Computed values

DFT-r2SCAN run on BaMg3 (Cmcm) finished: unit cell volume (Z = 4) = 521.0 Å³
GFN1-xTB (tight binding) run on W3ReS8 (P-6m2) (remark: doubtful: it relaxed to a cell whose proportions differ from the given one's by over 8%) finished: unit cell volume = 206.4 Å³, number of atoms in the cell = 12
rigid-ion Morse (force field) run on BaSr2Sc4O9 (R-3m) finished: unit cell volume (hexagonal axes, 48 atoms) = 687.0 Å³
PET-OMat-S (machine-learned potential) run on CuInSTe (I212121) finished: unit cell volume = 418.8 Å³, number of formula units Z = 4
HSE06+D3(BJ) run on N2S3O2 (C2/c) finished: unit cell volume (Z = 4) = 484.2 Å³
DFT (LDA) run on NbMo (Cmmm) finished: unit cell volume = 63.59 Å³, number of formula units Z = 2
PET-MAD-S 1.6 (machine-learned potential) run on Sn3Ge3C2 (R3m) finished: unit cell volume (hexagonal axes) = 498.4 Å³, number of formula units Z = 3
BEEF-vdW run on Mo8Cr (I4/mmm) finished: unit cell volume = 278.2 Å³, number of formula units Z = 2, volume per atom = 15.46 Å³